* Rb3W2Cl9 [P63/mmc], at 300 K: r²SCAN+U+rVV10 median mean free path of heat-carrying phonons 6.9 nm, median speed of heat-carrying phonons 1.5 km/s, median heat-carrier lifetime 4.4 ps
* monoclinic C5H6NO7V3 [P2_1]: r²SCAN+rVV10 energy above the ground-state hull 144 meV per atom, crystal binding energy relative to isolated atoms 5.39 eV atom⁻¹, ρ 2.36 g/cm³